Calculated properties

DFT (r2SCAN) gives a (100) slab of K3H5P4O14 [C2/c] (a half-occupied layer of H termination above O) a specific surface energy of 0.24 J/m².
DFT (r2SCAN) predicts that Nd2Zn6Ge3 [P-62m] has a photon-energy span of the hyperbolic band of 0.00 eV, a C* of 2, a CIELAB lightness of 82, an a* value of -2, a b* color value (+ yellow, − blue) of 0.0 and a lowest of the three principal plasma energies of 1.69 eV.
DFT (r2SCAN) gives ordered Sr0.2Ca0.8O [C2/m] a theoretical energy gap of 4.12 eV.
r2SCAN+U+rVV10 gives NiIrCl5 [C2/m] a formation energy of -0.83 eV/atom.
DFT (r2SCAN) predicts that AlTi3N2 [P63/mmc] has a plasma frequency of 2.69 eV, a root-mean-square Fermi velocity of 2.59 ×10⁵ m/s, a resistivity–mean free path product (ρλ) of 19.0 ×10⁻¹⁶ Ω m², a ħω_p,min of 2.34 eV, a largest principal plasma frequency of 2.85 eV and a resistivity–mean free path product along the best axis of 15.9 ×10⁻¹⁶ Ω m².
DFT (r2SCAN) predicts that Tb4Ir7Ge6 [Im-3m] has a L* of 78, an a* of -5, a CIELAB b* of 2 and a CIELAB chroma C* of 6.
DFT (r2SCAN) gives Mg2CrN3 [Cmc21] an energy above the convex hull of 26 meV atom⁻¹, a cohesive energy of 4.40 eV/atom and a density ρ of 3.38 g/cm³.
DFT (r2SCAN) predicts that FeCo7 [Fm-3m] has a K_0 of 206 GPa.